Computed values

Calculations on ZrLa4P5 [No. 79] with r2SCAN+rVV10 yield an ε2^inter(0.5 eV) of 8.0, an ε2^inter(0.75 eV) of 2.6, an ε2^inter(1 eV) of 1.0, an ε2^inter(1.25 eV) of 2.5, an ε2^inter(1.5 eV) of 7.4 and an ε2^inter(2 eV) of 9.8.
Calculations on SnPdSe4 [No. 10] with r2SCAN+rVV10 yield an ε2^inter(0.5 eV) of 4.2, an ε2^inter(0.75 eV) of 11, an ε2^inter(1 eV) of 15, an ε2^inter(1.25 eV) of 23, an ε2^inter(1.5 eV) of 23 and an ε2^inter(2 eV) of 22.
Calculations on Sc2AgSi2 [P4/mbm] with DFT (r2SCAN) yield an ε2^inter(0.5 eV) of 40, an ε2^inter(0.75 eV) of 29, an ε2^inter(1 eV) of 25, an ε2^inter(1.25 eV) of 20, an ε2^inter(1.5 eV) of 18 and an ε2^inter(2 eV) of 17.
With DFT (r2SCAN), we obtain for GaNi3 [No. 221] an ε2^inter(3 eV) of 9.0 and an ε2^inter(5 eV) of 7.2.
Calculations on AlPdNbTi [No. 99] with DFT (r2SCAN) yield an ε2^inter(3 eV) of 15 and an ε2^inter(5 eV) of 8.8.
With DFT (r2SCAN), we obtain for Ga4AgNi3La2 [No. 115] an ε2^inter(0.5 eV) of 95, an ε2^inter(0.75 eV) of 53, an ε2^inter(1 eV) of 31, an ε2^inter(1.25 eV) of 21, an ε2^inter(1.5 eV) of 18 and an ε2^inter(2 eV) of 14.
With DFT (r2SCAN), we obtain for PdW3B3 [No. 63] an ε2^inter(3 eV) of 18 and an ε2^inter(5 eV) of 11.
With DFT (r2SCAN), we obtain for Au2RhMg3 [No. 123] an ε2^inter(3 eV) of 7.8 and an ε2^inter(5 eV) of 2.9.
With DFT (r2SCAN), we obtain for Sn4Ni3U3 [No. 220] an ε2^inter(0.5 eV) of 58, an ε2^inter(0.75 eV) of 44, an ε2^inter(1 eV) of 37, an ε2^inter(1.25 eV) of 32, an ε2^inter(1.5 eV) of 25 and an ε2^inter(2 eV) of 17.
With r2SCAN+rVV10, we obtain for ordered Ta4.5Nb0.5Se0.5S1.5 [No. 99] an ε2^inter(3 eV) of 13 and an ε2^inter(5 eV) of 13.